{"formula": "GaO3Si", "sg": "P-31m", "xc": "DFT (r2SCAN)", "unit cell volume (10 atoms) [Å³]": 114.7, "volume per atom [Å³]": 11.47}
{"formula": "Mg2HgZnO4", "sg": "Pmn21", "xc": "hybrid DFT (HSE06)", "unit cell volume [Å³]": 209.1, "number of atoms in the cell": 16, "volume per atom [Å³]": 13.07}